First-principles data

[HSE06+BSE] zircon-type LuVO₄ in I4₁/amd, #141, at a pressure of 6 GPa (remark: doubtful): ground-state direct-exciton binding energy = 0.932 eV, n at 589 nm including e–h interaction = 2.216
[r2SCAN] Ba₂EuReO₆ (110) surface in Fm3̄m, #225, 2 O termination above Ba₂EuReO₂: μ_loc (topmost Eu atoms) = 6.37 μB, μ_loc (topmost Re atoms) = 0.32 μB
[r2SCAN] CaAg₂Au₄ in I4/mmm, #139 (remark: metallic, and in good metals electrons carry most of the heat): Wiedemann–Franz electronic thermal conductivity at room temperature = 69 W/m-K, B/G ratio = 4.09, longitudinal sound velocity = 3.27 km s⁻¹, sound velocity vT (shear mode) = 1.40 km s⁻¹, vm = 1.59 km s⁻¹, θ_Debye = 175 K, κL,min = 0.47 W/m-K
[r²SCAN+U] InVF6 in P-31c: B/G ratio = 1.33, longitudinal sound velocity = 4.26 km s⁻¹, sound velocity vT (shear mode) = 2.61 km s⁻¹, vm = 2.88 km s⁻¹, θ_Debye = 364 K, κL,min = 0.95 W/m-K
[r²SCAN+rVV10 with HSE06 band edges] Bi₃Se₄(0001) contact on BeO(101̄0) (remark: this method failed a lab check: a barrier's change between two metals on one substrate): electron barrier height = 5.98 eV, hole barrier height = 3.61 eV
[r²SCAN+rVV10] ZrZnBi₂ in Pnma, #62: density ρ = 9.93 g/cc, decomposition energy (negative if stable) = 86 meV atom⁻¹, cohesive energy of the solid = 3.41 eV atom⁻¹, density of states at the Fermi energy = 0.36 per eV per atom
[r2SCAN] Sr2PdZn4Ge3 in P-4m2: color coordinate L* = 77, CIELAB red-green coordinate a* = 1, colour coordinate b* = -5, C* (CIELAB color) = 5
[r2SCAN] beta-Si₃N₄, germanium substitutional on silicon next to a germanium substitutional on silicon: (0/2-) level relative to the valence band maximum = 3.95 eV